Computed values

TM gives Sr3Al2Se6 (I4/mmm) a unit cell volume of 583.4 Å³ and a number of formula units Z of 2.